DFT results

When trigonal BaSi2 (P-3m1, trigonal) (under 2 GPa pressure) is calculated with PET-OMAD-S (machine-learned potential), the lowest Γ-point phonon frequency excluding acoustic modes (imaginary reported as negative) is 148.3 cm^-1, the isotropically averaged linear thermal expansion coefficient (TEC) at 300 K is 10.88 ×10⁻⁶ K⁻¹, the linear thermal expansivity normal to the c-axis at 300 K is 11.39 ×10⁻⁶ K⁻¹, the αc at 300 K is 9.857 ×10⁻⁶ K⁻¹, the overall Grueneisen parameter (T = 300 K) is 1.234 and the constant-pressure heat capacity at 300 K is 68.55 J/(mol K). Experimentally, BaSi2 (Pnma) at ambient pressure has a linear thermal expansion coefficient of 8.2 10⁻⁶/K (293 to 923 K).
When ZrGe (Cmcm, orthorhombic) is calculated with PET-OMAD-S (machine-learned potential), the lowest Γ-point phonon frequency excluding acoustic modes (imaginary reported as negative) is 103.6 cm^-1, the isotropically averaged linear thermal expansion coefficient (TEC) at 300 K is 10.42 ×10⁻⁶ K⁻¹, the overall Grueneisen parameter (T = 300 K) is 1.804, the constant-pressure heat capacity at 300 K is 47.68 J/(mol K) and the S(298.15 K) is 63.38 J/(mol K).